When YMo2B6 (P6/mmm, hexagonal) (constrained to the YNb2B6 lattice) is calculated with PBEsol+DMFT, the electronic specific heat coefficient is 14.805 mJ/(mol K²).
We ran PBEsol+DMFT on Ru2AgCuNi2 (Pm, monoclinic) and found that its electronic specific heat coefficient is 41.832 mJ/(mol K²).
When non-crystalline Ti–Ta–Bi–O (18.5 at.% Ti, 8.3 at.% Ta, 6.3 at.% Bi and 67 at.% O) is calculated with r2SCAN+rVV10 (remark: a learned potential made the glass), the vibrational entropy at room temperature is 2.42 k_B per atom and the zero-point energy is 69.9 meV per atom.
We ran r2SCAN on Y2MnRu2 (Immm, orthorhombic) and found that its E above hull is 13 meV per atom, its atomisation energy per atom is 5.11 eV per atom, its DOS(EF) is 0.78 per eV per atom, its unenhanced Sommerfeld coefficient γ is 9.25 mJ/(mol K²) and its mass per unit volume is 7.19 g/cc.